Computed values

Formula & Space group & Method & Plasma frequency [eV] & Rms Fermi velocity [×10⁵ m/s] & Resistivity times mean free path [×10⁻¹⁶ Ω m²] & Lowest plasma frequency [eV] & Highest plasma frequency [eV] & Resistivity times mean free path along best axis [×10⁻¹⁶ Ω m²] \\
\hline
Ca6ZnSi2 & Immm & r2SCAN & 1.92 & 2.92 & 45.0 & 0.96 & 2.46 & 30.3 \\
FeRh₂Pt & Pmm2 & r2SCAN & 4.74 & 3.28 & 8.18 & 3.93 & 5.78 & 6.12 \\